DFT results

r2SCAN+rVV10 predicts that SrCa(SO4)2 (Amm2) has a unit cell volume of 322.3 Å³ and a number of atoms in the cell of 24.